Simulation summary

Within r2SCAN and r2SCAN+rVV10, orthorhombic AgSbO7Se2 in Cmcm (remark: has imaginary modes) is found to have a max. polar LO freq. of 879 cm-1.
Within r2SCAN, Al3O3N in R-3m is found to have a conduction-band effective mass parallel to the ab plane of 0.38 m0 and an electron effective mass me* along the c direction of 0.41 m0.
Within r2SCAN, tetragonal LiNaS in P4/nmm is found to have a computed Eg^dir of 3.88 eV.
Within HSE06, BrF in P212121 is found to have a computed bandgap of 3.42 eV.
cubic In3Mg in Pm-3m was studied in PBEsol (remark: doubtful), where its ⟨vF⟩ equals 12.70 10⁵ m/s.
Within r2SCAN+U, tetragonal Ra2CmMoO6 in I4/mmm is found to have a ⟨V_Bader⟩(Ra) of 25.9 Å³, an average Bader volume of Cm of 16.3 Å³, a ⟨V_Bader⟩(Mo) of 9.3 Å³ and a ⟨V_Bader⟩(O) of 13.7 Å³.
tetragonal Ga4Au3NiLa2 in P-4m2 was studied in r2SCAN, where its hyperbolic bandwidth equals 0.00 eV and its absorptive part ε2 of the interband dielectric function averaged from 800 to 2500 nm equals 35.
Within r2SCAN, cubic HfTe3O8 in Ia-3 is found to have a density of 6.25 g/cm^3.